{"formula": "sodium samarium terbium selenide (Na₂SmTbSe₄)", "sg": "P2/m", "xc": "r2SCAN+rVV10", "electron effective mass m* [m₀]": 0.52}